Simulation summary

Formula; Space group; System; Method; Remark; Theoretical E_gap [eV]
C2Cl2FNS; P2_12_12_1; +1.2% biaxial strain in the (001) plane; r2SCAN+rVV10; -; 3.94
Co4Ga3Ge; P4/mmm; -0.5% uniaxial strain along [110]; HSE06; -; 0.00
C36H24N6O8S4Zn2; P-1; -; HSE06; -; 3.84
CaTiSeO6; P312; -; HSE06; -; 3.84
SnBrI3; P2_1; at 4 GPa; HSE06+D3(BJ); doubtful; 2.01
BaV8O16; P-1; -; r2SCAN; -; 0.00
SrVF6; R-3m; -; PBEsol; -; 0.00
(Gd0.125Bi0.875)2Sn2O7; Fd-3m; chemically disordered alloy; HSE06; The cell didn't keep the structure that is given, since the atoms of one kind of site moved 0.34 Å together, so its values are those of a distorted form; 4.06
Sc5Ga2Al; I4/mcm; -; r2SCAN; -; 0.00
CsAg2Cl3; Immm; -; HSE06; -; 3.03
C8H12Cl3N5Os; C2/c; -; HSE06; -; 3.29
Sr2AgBr5; C2/c; -; r2SCAN+rVV10; -; 2.80